{"compound": "GaSnF4", "space_group": "C2/m", "system": "119Sn Mössbauer effect", "method": "r²SCAN", "Sn IS vs. CaSnO3 or SnO2 [mm/s]": 3.86, "Sn quadrupole splitting [mm/s]": 1.24, "principal component of the electric field gradient at the tin site [×10²¹ V/m²]": -14.5, "EFG asymmetry (Sn)": 0.41}
{"compound": "ordered NiSi0.25Ge0.75", "space_group": "Pm", "system": "+1.5% biaxial strain in the (010) plane", "method": "r²SCAN", "lattice parameter along the a axis [Å]": 5.367, "length of lattice vector b [Å]": 3.333, "c lattice constant [Å]": 5.850, "mass density [g/cc]": 7.628, "mean distance to the closest neighbouring atom [Å]": 2.321, "shortest Si–X distance (X in the first shell) [Å]": 2.268}
{"compound": "amorphous Sn44Si29Zn15In12 oxide", "method": "r2SCAN+rVV10", "remark": "a learned potential made the glass", "ρ [g/cc]": 5.28}
{"compound": "Ti4ON", "space_group": "I4_1md", "method": "r²SCAN", "net magnetization [Bohr magnetons per atom]": 0.00}
{"compound": "Sr2BiAlS5", "space_group": "Cmc2_1", "system": "at 300 K", "method": "r²SCAN", "lattice thermal conductivity κ_L of an individual 100 nm crystallite along the a axis [W/m-K]": 2.2, "b-axis κ_ph within one 100 nm crystallite [W/m-K]": 0.64, "lattice thermal conductivity κ_L of an individual 100 nm crystallite along the c axis [W/m-K]": 0.72}
{"compound": "CrF3 (chromium trifluoride)", "space_group": "R-3c", "method": "r2SCAN+U", "one-dimensional rms displacement of Cr atoms at 0 K [Å]": 0.037, "one-dimensional rms displacement of F atoms at 0 K [Å]": 0.059}
{"compound": "GaAlO3", "space_group": "R32", "method": "r²SCAN", "linear strain along a (%) per 1% increase in volume": 0.31, "percentage change in lattice constant c for a volume change of 1%": 0.37}
{"compound": "VRh2Pt", "space_group": "P4/mmm", "method": "r2SCAN + SOC", "V orbital moment for magnetization along the a axis [μ_B]": -0.008}
{"compound": "CsKTcO4", "space_group": "P2_1/m", "method": "r²SCAN", "occupation n_5p per Cs atom": 5.9, "normalized first moment of the occupied Cs 5p projected density of states about the VBM [eV]": -9.29, "occupation n_3p per K atom": 6.0, "normalized first moment of the occupied K 3p projected density of states about the VBM [eV]": -14.37, "occupation n_4d per Tc atom": 4.5, "normalized first moment of the occupied Tc 4d projected density of states about the VBM [eV]": -6.60}
{"compound": "Ba3Rh2In3", "space_group": "Cmcm", "method": "r²SCAN", "unscreened free-electron (Drude) plasma energy [eV]": 2.52, "lowest bare plasma energy over all polarisations [eV]": 1.68, "lowest plasmon excitation energy [eV]": 9.58, "localized surface plasmon resonance quality factor −ε_1/ε_2 at 633 nm": 0.26, "percentage of solar radiation absorbed by an opaque slab [%]": 42, "T_vis of a 10 nm film [%]": 32}
{"compound": "Pb(001) on HfGeO4(112) (scheelite structure)", "method": "r2SCAN+rVV10", "remark": "this method failed a lab check: a work of adhesion's change between two substrates", "W_sep [J/m²]": 0.96, "metal–substrate work of adhesion W_a (not exceeding 2σ_metal) [J/m²]": 0.93, "Young's contact angle [°]": 0}
{"compound": "LaRuRhAs2", "space_group": "I-4m2", "system": "neutral La-on-Ru antisite defect, 25-atom cell", "method": "HSE06", "density of states N(E) averaged over approximately E_F ± 0.4 eV [states/eV per atom]": 0.372}
{"compound": "RaAlInTe4", "space_group": "I222", "system": "-2.4% uniaxial strain along [100]", "method": "HSE06", "volume [A^3/atom]": 38.2}
{"compound": "tetragonal MnGa(001) on top of orthorhombic LaScO3(001), lattice match 2", "method": "r2SCAN+rVV10", "remark": "this method failed a lab check: work of separation", "W_sep [J/m²]": 1.53}
{"compound": "PbAl2Sb2O7", "space_group": "R32", "method": "r2SCAN shifted to the HSE06 gap + SOC", "direct absorption edge (α = 1 μm⁻¹) [eV]": 4.32, "theoretical offset of the absorption onset above the band gap [eV]": 0.62, "direct absorption edge (α = 10 μm⁻¹) [eV]": 4.50, "direct absorption coefficient at 589 nm [per μm]": 0.00, "theoretical maximum power conversion efficiency of a 0.5 μm thick solar cell from direct absorption [%]": 0.0}
{"compound": "CaLaNb2O3N3", "space_group": "Pm", "system": "(001) surface", "method": "r²SCAN", "surface energy [J/m²]": 1.29}
{"compound": "Ac2Ni2Se", "space_group": "R-3m", "method": "r2SCAN+rVV10", "theoretical band gap E_g [eV]": 0.00}
{"compound": "SrTa2O6 (strontium metatantalate)", "space_group": "P-31m", "system": "+1.2% biaxial strain in the (10-10) plane", "method": "r²SCAN", "E(ε) − E(0) [meV/atom]": 1.832, "average of the two in-plane principal stresses (tension taken as positive) [GPa]": 1.889}
{"compound": "Y3Fe2Au", "space_group": "P4/mmm", "method": "PBEsol", "remark": "doubtful: the cell's symmetry or starting geometry may have kept it from a lower structure", "C13 [GPa]": 63.75, "C33 [GPa]": 131.9, "C44 [GPa]": 23.13, "maximum atom-resolved spin moment [μ_B]": 2.180}
{"compound": "TiSi2C3", "space_group": "Imm2", "method": "HSE03", "theoretical minimum vertical band gap [eV]": 1.683}
{"compound": "Sr2LaTi2O7", "space_group": "Cm", "method": "r2SCAN+U", "mean Sr Bader volume [Å^3]": 16.1, "mean La Bader volume [Å^3]": 18.6, "mean Ti Bader volume [Å^3]": 7.1, "mean O Bader volume [Å^3]": 13.3}
{"compound": "CuAuO2", "space_group": "C2/m", "method": "r²SCAN", "ω_p [eV]": 2.97, "rms electron group velocity at E_F [×10⁵ m/s]": 2.95, "interconnect figure of merit ρλ [×10⁻¹⁶ Ω m²]": 20.8, "minimum plasma energy ħω_p [eV]": 1.15, "ω_p,max [eV]": 4.58, "electrical resistivity times electron mean free path (ρ·λ) for transport along the best axis [×10⁻¹⁶ Ω m²]": 10.6}
{"compound": "RhBr3 (rhodium tribromide)", "space_group": "C2/m", "method": "r2SCAN + SOC", "remark": "The undoped crystal's own electrons and holes change the coefficient by 10 μV/K or more up to 10¹⁸ per cm³ at 900 K, and the second set's often at heavier doping and lower temperature too. Those values hang on the gap, and on giving electrons and holes the same relaxation time. r2SCAN usually makes a gap too narrow. HSE06 gives these bands a gap of 2.49 eV", "intrinsic carrier density at 900 K [per cm³]": 1.6e+17}
{"compound": "Pd2AuSb", "space_group": "Fm-3m", "method": "r²SCAN", "elastic constant C11 [GPa]": 155, "elastic constant C12 [GPa]": 142, "elastic constant C44 [GPa]": 42.4}
{"compound": "VSbSe4", "space_group": "C2/m", "method": "r2SCAN+rVV10", "normalized first moment of the occupied Se 4p projected density of states about the VBM [eV]": -2.58}
{"compound": "AuSiP", "space_group": "R3m", "method": "r²SCAN", "elastic constant C11 [GPa]": 135, "elastic constant C12 [GPa]": 28.7, "elastic constant C13 [GPa]": 44.3, "elastic constant C33 [GPa]": 369, "elastic constant C44 [GPa]": 19.0, "elastic constant C14 [GPa]": 3.1}
{"compound": "PbIn4P4Se", "space_group": "R3m", "system": "on the lattice of CdIn4P4Se", "method": "PET-OMat-S (machine-learned potential)", "remark": "without LO-TO splitting", "top zone-centre optical mode [1/cm]": 319}
{"compound": "Nb2RuGa3", "space_group": "P6_3/mmc", "method": "r²SCAN", "absorptive part ε_2 of the interband dielectric function averaged from 800 to 2500 nm": 40}
{"compound": "Fr3PtO4", "space_group": "I4/mmm", "method": "r²SCAN", "occupation n_5d per Pt atom": 7.4, "normalized first moment of the occupied Pt 5d projected density of states about the VBM [eV]": -4.36, "occupation n_2p per O atom": 5.0, "normalized first moment of the occupied O 2p projected density of states about the VBM [eV]": -2.31}
{"compound": "Sn2As2Se5", "space_group": "P-3m1", "method": "r2SCAN+rVV10", "E_hull [meV/atom]": 101, "cohesive energy (E_coh) [eV per atom]": 3.17, "mass density [g/cc]": 5.88, "energy of formation including the spin-orbit interaction [eV per atom]": -0.215}
{"compound": "VPt(110) surface", "space_group": "P4/mmm", "system": "5.7 Å film", "method": "PBEsol+DMFT", "theoretical band gap E_g [eV]": 0.00}
{"compound": "In2Ga5P3As4", "space_group": "R3m", "system": "on the lattice of In2Al5P3As4", "method": "HSE06", "theoretical band gap E_g [eV]": 0.99}